[LDA] triclinic Al2CdZn2Se6 (space group P1, triclinic): volume of the unit cell (Z = 1) = 265.3 Å³
[SevenNet-0 (machine-learned potential)] orthorhombic SnGeSi2O8 (space group Pmmm, orthorhombic): cell volume V = 115.7 Å³, number of atoms in the cell = 12, volume per atom = 9.645 Å³